- Fm-3m Al(100) on Imma Zn2SnO4(001) [spinel (100)]: r2SCAN+rVV10 shortest nearest-neighbour distance across the interface 1.76 angstrom, interface dipole potential step ΔV 0.338 eV